Crystal & Symmetry & Functional & Site moments (Mn) [μB] & Site moments (Fe) [μB] & Site moments (Zn) [μB] \\
\hline
tetragonal Zn$_{2}$FeMn & I4/mmm, tetragonal & r²SCAN & 3.51 & 2.65 & -0.10 \\